## CuAu-ordered InGaSb2 [P-4m2], Ga on In's site
the study of a defect (r2SCAN+rVV10, against HSE06's band edges) results
defect formation energy for a midgap Fermi level, minimized over the allowed atomic chemical potentials: -0.02 eV

## HgPbSe₂ [No. 115]
LDA+SOC results
calculated electronic band gap: 0.00 eV

## Na₅PbO₅ [No. 12]
DFT-HSE06 results
calculated band gap in one spin channel: 2.65 eV

## scheelite-type RbReO₄
DFT-r2SCAN results
energy above the convex hull: 0.0 meV/atom
cohesive energy: 5.33 eV per atom
mass per unit volume: 4.95 g/cc
SOC-corrected formation energy: -2.039 eV per atom
observed: density 4.99 g/cm³ (H0_4), formation enthalpy -256.9 kcal/mol (298 K)

## Pb₃P₆O₆N₈ [No. 147]
r2SCAN with spin–orbit coupling results
spin-orbit-induced spin splitting in the valence band: 0.00 meV
valence-band spin-splitting coefficient α: 0.00 eV Å
magnitude of the conduction-band spin splitting: 0.00 meV
conduction-band spin-splitting constant α: 0.00 eV Å

## SrAg₂Sb₂ [No. 129]
r2SCAN+rVV10 results
average volume of strontium atoms by Bader partitioning: 20.9 Å3
average volume of silver atoms by Bader partitioning: 22.8 Å3
average volume of antimony atoms by Bader partitioning: 31.1 Å3

## C11H8Cl2N2OS [P-1]
r2SCAN+rVV10 results
shortest C–Cl distance: 1.73 Å

## triclinic K₂Mo₄O₁₃
DFT-r2SCAN results
44 component of the elastic stiffness tensor in Voigt notation: 17.0 GPa
55 component of the elastic stiffness tensor in Voigt notation: 12.4 GPa
66 component of the elastic stiffness tensor in Voigt notation: 15.3 GPa
14 component of the elastic stiffness tensor in Voigt notation: 2.5 GPa
15 component of the elastic stiffness tensor in Voigt notation: 1.9 GPa
16 component of the elastic stiffness tensor in Voigt notation: -3.5 GPa

## NiRuSe4 [P21/c]
DFT-r2SCAN results
absolute value of the nuclear quadrupole coupling constant of ruthenium: 47.8 MHz
highest Ru NQR frequency: 14.1 MHz

## PdAu₂Cu₄Sn₅ [No. 156], neutral Pd_Sn (site 5 of 5), 36-atom host supercell
DFT (LDA) results
density of states N(E) averaged over approximately EF ± 0.4 eV: 0.412 states/eV per atom

## CoPdAu₂In [No. 156], uniaxially strained by +1% along [0001]
DFT-r2SCAN results
lattice parameter along the a axis: 4.292 Å
c: 5.730 Å
mass per unit volume: 12.24 g/cc
mean nearest-neighbour distance: 2.677 Å
shortest bond length from Au to its first coordination sphere: 2.581 Å
distance from Au to its farthest first-shell neighbor: 2.934 Å

## Os2Al3 [I4/mmm]
DFT-r2SCAN results
mean atomic volume: 13.7 Å³ per atom